Calculated properties

Compound	Space group	System	Method	Result
BaCa5Te6	C2/m	K on Ba's site, in the growth that favours it most	r²SCAN+rVV10 with HSE06 band edges	energy of formation for net charge 0 with the electron chemical potential at the VBM 0.71 eV; energy of formation for net charge -1 with the electron chemical potential at the VBM 0.76 eV
LiCo2GaSe4	I-42m	-	HSE	softest optical mode frequency at q = 0 (negative if unstable) 85.12 cm^-1